At the r2SCAN+rVV10 level, CdSnAs2 [P-4m2] shows a ρ of 5.66 g cm⁻³, a ΔE vs. competing phases of 24 meV atom⁻¹, a crystal binding energy relative to isolated atoms of 2.89 eV/atom and a Fermi-level density of states of 0.01 per eV per atom. Measurements on CdSnAs2 (chalcopyrite, I-42d) find a density of 5.716 g/cm³ (298 K, X-ray).
According to HSE06, the (100) Ba4PBiO surface [No. 107] (5.1-Å-thick slab) has a theoretical band gap Eg of 0.91 eV.
At the r2SCAN level, Ca3Ni7Ag2 [R-3m] shows a theoretical band gap Eg of 0.00 eV.
At the HSE06 level, MgCd2Zn2S5 [Imm2] (-0.5% biaxial strain in the (001) plane) (remark: without LO-TO splitting) shows a maximum zone-center phonon frequency (no LO-TO splitting) of 391 1/cm.
At the r2SCAN+U level, CeIn3Br6 [No. 14] shows an onset of opposite-spin states below the top of the valence band of 0.31 eV and a fully spin-polarised energy range at the bottom of the conduction band of 0.73 eV.
At the r2SCAN level, Sr2InGe [No. 11] shows an interband imaginary permittivity ε″ at 0.5 eV of 3.5, an interband imaginary permittivity ε″ at 0.75 eV of 5.7, an interband imaginary permittivity ε″ at 1 eV of 7.7, an interband imaginary permittivity ε″ at 1.25 eV of 13, an interband imaginary permittivity ε″ at 1.5 eV of 12 and an interband imaginary permittivity ε″ at 2 eV of 18.
At the r2SCAN+U level, CaMnO2 [Pmmn] shows a ⟨q_Bader⟩(Ca) of 1.52 e, a ⟨q_Bader⟩(Mn) of 1.46 e and a ⟨q_Bader⟩(O) of -1.49 e.
At the r2SCAN level, Sr2AsBr [No. 166] ((0001)-plane biaxial strain: +2.4%) shows a strain perpendicular to the (0001) plane of -2.023 %.
According to r2SCAN with spin–orbit coupling, RbBeRhSe3 [No. 63] has a valence-band spin splitting of 0.00 meV, a linear spin-splitting coefficient for holes of 0.00 eV Å, a spin splitting of the conduction band of 0.00 meV and a spin-splitting coefficient αCB of 0.00 eV Å.
According to r2SCAN+rVV10, Ag2Sc2USe6 [C2/m] has a maximum integrated spin magnetization within an atomic sphere of 2.00 μB.
According to r2SCAN+D3(BJ), gray Se has a theoretical band gap Eg of 1.11 eV. Experiment gives it a band gap of 1.8 eV (0 K).
According to r2SCAN, oxygen interstitial migration in orthorhombic YF3 (-2 charge state) (remark: this method missed its lab check) has a ΔEm for migration in the (1 0 0) plane of 0.98 eV.
At the r2SCAN+U level, Ca3CoIrO6 [No. 15] shows a stiffness matrix element C44 of 44.3 GPa, a stiffness matrix element C55 of 69.0 GPa, a stiffness matrix element C66 of 32.9 GPa, a stiffness matrix element C15 of 17.9 GPa, a stiffness matrix element C25 of -17.2 GPa and a stiffness matrix element C35 of 10.8 GPa.
According to r2SCAN, SrMgPt2Ge2 [No. 164] has a Pt 5d orbital occupancy per atom of 9.2, a Pt 5d-band center vs. EF (occupied states) of -3.59 eV, a Ge 4s orbital occupancy per atom of 1.6, a Ge 4s-band center vs. EF (occupied states) of -9.00 eV, a Ge 4p orbital occupancy per atom of 3.3 and a Ge 4p-band center vs. EF (occupied states) of -3.42 eV.
At the r2SCAN level, ZrIr4Zn2Ga [No. 123] shows a Vzz(Zr) of -0.08 ×10²¹ V/m², an EFG asymmetry parameter η at the Zr site of 0.00, a Vzz(Ga) of 0.13 ×10²¹ V/m² and an EFG asymmetry parameter η at the Ga site of 0.00.
According to HSE06, LuSc2InN4 [No. 139] has a theoretical minimum vertical band gap of 1.714 eV.
According to r2SCAN, Zr2Nb2Au [I4/mmm] has a stiffness matrix element C11 of 220 GPa, a stiffness matrix element C12 of 105 GPa, a stiffness matrix element C13 of 115 GPa, a stiffness matrix element C33 of 176 GPa, a stiffness matrix element C44 of 44.8 GPa and a stiffness matrix element C66 of 41.0 GPa.
According to PET-OMAD-S (machine-learned potential), tetragonal WO3 [P4/ncc] has a lowest q = 0 optical phonon frequency ν_opt (minus sign if imaginary) of -38.68 1/cm.
At the MACE-MPA-0 (machine-learned potential) level, Cd2CuInSe4 [No. 8] shows an ω_max(Γ) of the simulation cell of 186.8 1/cm.
At the r2SCAN level, Sr2Au [No. 58] shows a lowest q = 0 optical phonon frequency ν_opt (minus sign if imaginary) of 36.82 1/cm.
At the r2SCAN level, ZrTaRu [No. 63] shows a G-modulus of 90.0 GPa, a Young's modulus E of 234 GPa, a Poisson ratio of 0.30, a ρ of 11.7 g cm⁻³, a bulk modulus (K) of 195 GPa and a universal anisotropy index A^U of 0.15.
According to r2SCAN, BaGaSi [No. 187] has a magnitude of CQ(Ga) of 2.83 MHz, a highest nuclear quadrupole resonance frequency of gallium of 1.41 MHz, a Vzz(Si) of -1.66 ×10²¹ V/m² and an EFG asymmetry parameter η at the Si site of 0.00.
According to r2SCAN+rVV10, K3PaTe4 [No. 65] has a theoretical minimum direct energy gap of 1.02 eV and a theoretical band gap with SOC of 0.61 eV.
According to GAM, Ba4Ni [No. 43] has a volume of 54.7 Å3/atom.